First-principles data

Q: What does r2SCAN meta-GGA give for Eu2PtPCl in No. 160?
A: The volume of the unit cell (hexagonal axes) is 355.9 Å³ and the number of atoms in the cell is 15.

Task: estimate the DFT (PBE) result for tetragonal ZrO2.
Answer: volume of the conventional unit cell (6 atoms) 69.76 Å³

Task: estimate the r2SCAN meta-GGA result for Zn3GaN3 in No. 10.
Answer: volume of the conventional unit cell (Z = 2) 162.7 Å³

Q: What does MACE-MPA-0 (machine-learned potential) give for AlInO3 in R-3c?
A: The cell volume V (hexagonal axes) is 307.6 Å³, the number of atoms in the cell is 30 and the volume per atom is 10.25 Å³.

Task: estimate the DFT (PBE) result for Li5Sn2 in R-3m.
Answer: cell volume V (hexagonal axes) 380.0 Å³, number of atoms in the cell 21 and volume per atom 18.09 Å³

Q: What does PET-MAD-S 1.6 (machine-learned potential) give for Zr2Pt2Ga in No. 15?
A: The unit cell volume is 361.1 Å³ and the number of atoms in the cell is 20.

Q: What does revPBE+D3 give for t-Se?
A: The unit cell volume (3 atoms) is 70.05 Å³.

Task: estimate the revPBE+D3(BJ) result for CsRbB2C14 in Imm2.
Answer: unit cell volume 520.0 Å³, number of formula units Z 2 and volume per atom 14.45 Å³